Computed values

Compound	Space group	Case	Theory	Remark	Result
MgTi₂O₄	R3m	-	r²SCAN	-	atomic volume 10.9 Å^3/atom
BeCdGe₂P₄	I4̄	-	r²SCAN	-	frequency of the lowest Γ-point optical mode (negative values denote imaginary frequencies) 95.55 1/cm; orientation-averaged phonon thermal conductivity at room temperature 20.60 W/(m·K); 300 K lattice thermal conductivity (LTC) transverse to the c axis 21.23 W/(m·K); direction-averaged lattice contribution to the thermal conductivity at room temperature with every element isotopically pure 22.30 W/(m·K)
NiPdPt₂	R3̄m	-	HSE	-	calculated VBM–CBM gap 0.00 eV
Y3CuGeS7	P63	F on S's site, site 6c at 0.1 0.26 0.55, in the growth that favours it most	r2SCAN with HSE06 band edges	further charges may be stable	E_form (E_F at midgap) 1.59 eV
Mg₃SeS₂	Immm	nitrogen incorporated on the sulfur sublattice	r2SCAN with HSE06 band edges	further charges may be stable	(0/-1) CTL above the VBM 0.40 eV; (0/-1) CTL below the CBM 2.82 eV
Ba₂Ir₂Si₂B	C2/m	iridium-193 Mössbauer spectra	r²SCAN	-	δ(Ir) relative to metallic Ir 1.15 mm/s
RbMo3Se3	P63/m	-	r²SCAN	-	shear modulus μ 19 GPa; modulus of elasticity 48 GPa
Ti₂BiS	R3m	-	r²SCAN	-	atomic volume 18.6 Å^3/atom
Sc₃AuGa₅	P6̄2m	-	r²SCAN	-	optical dielectric constant (real part, 633 nm) 11; ε_2 at 633 nm 31
Ag5BiF8	I-4m2	electrons	HSE06 with spin–orbit coupling	-	Seebeck coefficient S at T = 600 K and doping concentration 1e+18 cm⁻³ -661 μV/K; Seebeck coefficient S at T = 600 K and doping concentration 1e+19 cm⁻³ -463 μV/K; Seebeck coefficient S at T = 600 K and doping concentration 1e+20 cm⁻³ -266 μV/K; Seebeck coefficient S at T = 600 K and doping concentration 1e+21 cm⁻³ -90 μV/K
indium sulfide (In₂S₃)	I4₁/amd	(001) slab	r2SCAN+rVV10	-	specific surface energy 0.37 J m⁻²
NaGa(SO₄)₂	C2/m	-	r2SCAN+rVV10	-	density 3.40 g/cc; energy relative to the most stable decomposition products -13 meV per atom; cohesive energy 4.55 eV atom⁻¹
TiTa₃B₈	P6/mmm	-	r²SCAN	-	color coordinate L* 85; a* coordinate in CIELAB color space -3; color parameter b* 9; chroma in the CIE L*a*b* colour space 9
SrIn2S4	Fddd	S vacancy, site 32h at 0.0 0.09 0.5	DD-RSH-CAM	further charges may be stable	(+2/0) CTL above the VBM 2.04 eV; (+2/0) CTL below the CBM 1.79 eV; (0/-1) CTL above the VBM 3.54 eV; (0/-1) CTL below the CBM 0.29 eV; (-1/-2) CTL above the VBM 3.77 eV; (-1/-2) CTL below the CBM 0.05 eV
Ni2Ge(BO3)2	R-3	-	r2SCAN+U+rVV10	-	elastic stiffness C11 294 GPa; elastic stiffness C12 109 GPa; elastic stiffness C13 74.1 GPa; elastic stiffness C33 186 GPa; elastic stiffness C44 38.3 GPa; elastic stiffness C14 -13.9 GPa
chalcopyrite ZnGeP2	I-42d	interstitial P	r2SCAN with HSE06 band edges	-	emission FWHM at room temperature for hole capture in charge state -1 0.25 eV